Simulation summary

* CuMnFeTe3 (No. 9): r²SCAN unit-cell volume 672.5 Å³, number of atoms in the cell 24, volume per atom 28.02 Å³
* Sn11WS24 (No. 148): HSE06+D3 unit-cell volume (hexagonal axes, Z = 3) 2336 Å³
* K2Na3Mn2I9 (No. 146): r²SCAN unit-cell volume (hexagonal axes, 48 atoms) 2185 Å³, volume per atom 45.52 Å³
* V7Mo2 (No. 12): r²SCAN unit-cell volume (Z = 2) 247.5 Å³
* NiCoO2 (No. 166): SevenNet-0 (machine-learned potential) unit-cell volume (hexagonal axes, Z = 3) 119.5 Å³, volume per atom 9.960 Å³
* HfMo3Cl10 (C2/m): r2SCAN+rVV10 unit-cell volume 1566 Å³, number of formula units Z 4
* Mo8Pd (No. 139): r2SCAN+SOC unit-cell volume 281.8 Å³, number of atoms in the cell 18
* ZnSiO3 (No. 12): PBE unit-cell volume (20 atoms) 196.8 Å³
* MgGeAs2 (I-42d): PET-OMat-S (machine-learned potential) unit-cell volume (Z = 4) 409.5 Å³
* V2NiSi2 (No. 71): HSE06 unit-cell volume (Z = 2) 123.3 Å³
* AgGaS2 (P-4m2): PET-OMAD-S (machine-learned potential) unit-cell volume (Z = 1) 83.71 Å³
* cubic fluorite SnO2: vdW-DF-C09 unit-cell volume 135.7 Å³, number of formula units Z 4, volume per atom 11.31 Å³
* MnFe2Co (P4mm): SevenNet-l3i5 (machine-learned potential) (remark: doubtful: it relaxed to a cell whose proportions differ from the given one's by over 8%) unit-cell volume 45.05 Å³, number of atoms in the cell 4
* LiPd6In8 (No. 148): r²SCAN unit-cell volume (hexagonal axes) 880.6 Å³, number of atoms in the cell 45, volume per atom 19.57 Å³
* W (Im-3m): rSCAN unit-cell volume (2 atoms) 31.81 Å³
* ZrAuGe2 (P4/nmm): PET-OMAD-S (machine-learned potential) unit-cell volume 140.9 Å³, number of formula units Z 2
* HgGa2S4 (P1): SevenNet-l3i5 (machine-learned potential) unit-cell volume 327.3 Å³, number of atoms in the cell 14
* K3Ta2AsS11 (No. 9): revPBE+D3 unit-cell volume (68 atoms) 1591 Å³
* Y2CrMnC4 (Pmn21): r²SCAN unit-cell volume 191.5 Å³, number of atoms in the cell 16
* B11 TiAu: PBEsol unit-cell volume (Z = 2) 65.58 Å³
* Gd7TmMo12O48 (No. 8): r²SCAN unit-cell volume (136 atoms) 2341 Å³
* MnCo2 (No. 164): MACE-MPA-0 (machine-learned potential) unit-cell volume 32.75 Å³, number of formula units Z 1
* NbRhAu (No. 107): N12 unit-cell volume (6 atoms) 97.32 Å³
* TaWN2 (No. 187): PBE unit-cell volume (Z = 1) 42.59 Å³
* MnAlO3 (No. 2): r2SCAN+U unit-cell volume 94.20 Å³, number of atoms in the cell 10, volume per atom 9.420 Å³
* Sc3RhO6 (No. 148): r2SCAN+rVV10 unit-cell volume (hexagonal axes, 60 atoms) 691.8 Å³
* SnGeSi6 (No. 82): HSE06 unit-cell volume 350.5 Å³, number of atoms in the cell 16
* Cs2RbAsF6 (No. 225): PBEsol unit-cell volume (Z = 4) 827.4 Å³
* PaRhZn (No. 187): r²SCAN unit-cell volume (Z = 1) 54.99 Å³
* TiZrWN3 (No. 174): MS-B86bl unit-cell volume (Z = 1) 64.26 Å³
* LaZnO (R-3m): r²SCAN unit-cell volume (hexagonal axes, Z = 6) 365.6 Å³
* GaBP2 (No. 115): SevenNet-0+D3(BJ) (machine-learned potential) unit-cell volume 60.51 Å³, number of atoms in the cell 4, volume per atom 15.13 Å³